compound	symmetry	method	formation energy from the elements [eV atom⁻¹]
InRb6As3	P21/m	r2SCAN+rVV10	-0.56
Al3CuPtIr	Cmmm	DFT (PBEsol)	-0.71